First-principles data

formula; symmetry; theory; result
monoclinic Hf2 In16 O40 Rb17 Sc3; No. 6; r2SCAN; cell volume V (Z = 1) 1232 Å³
CrB-type YCo; -; mBEEF; cell volume V (Z = 4) 160.4 Å³
rhombohedral Ba1 Ca6 O17 P4; No. 166; r2SCAN; "volume of the conventional unit cell (hexagonal axes, 84 atoms) 1090 Å³; volume per atom 12.98 Å³"
monoclinic Nb2 Se3; No. 11; r2SCAN; unit cell volume (Z = 2) 206.4 Å³
cubic Ir2 Li1 Si1; No. 225; r2SCAN; cell volume V (Z = 4) 192.0 Å³
Mg4MnTaN6; Fdd2; r2SCAN; cell volume V (Z = 8) 953.3 Å³
orthorhombic In1 N4 Sc1 Y2; No. 47; PET-MAD-S 1.6 (machine-learned potential); "unit cell volume 107.4 Å³; number of formula units Z 1; volume per atom 13.42 Å³"
hexagonal copper monoselenide; No. 187; r2SCAN; "conventional cell volume 119.3 Å³; number of formula units Z 3"
cubic Cu4 Rh1 Ti1; No. 216; PET-OMat-S (machine-learned potential); unit cell volume (24 atoms) 308.5 Å³
InMg; P4/mmm; AM05; "volume of the conventional unit cell 45.49 Å³; number of atoms in the cell 2"
orthorhombic Ba5 F2 N4 Pu1; No. 38; r2SCAN; "unit cell volume 551.0 Å³; number of atoms in the cell 24; volume per atom 22.96 Å³"
rock-salt SnP; Fm-3m; PET-MAD-S 1.6 (machine-learned potential); "cell volume 171.0 Å³; number of atoms in the cell 8"
SrY2H8; P4/mmm; vdW-DF-C09; cell volume V (Z = 1) 158.3 Å³
orthorhombic Ge1 O4 Si1; No. 47; PBEsol; "cell volume 104.8 Å³; number of formula units Z 2"
trigonal Al1 I3 P3 Pt4 Tl1; No. 156; PBEsol; "conventional cell volume 257.3 Å³; number of atoms in the cell 12; volume per atom 21.44 Å³"
MnAuSb; F-43m; r²SCAN+rVV10; volume of the conventional unit cell (Z = 4) 260.2 Å³